Simulation summary

crystal & symmetry & functional & magnetization M [Bohr magnetons per atom] \\
\hline
YUF6 & Fm-3m & r²SCAN+U & 0.38 \\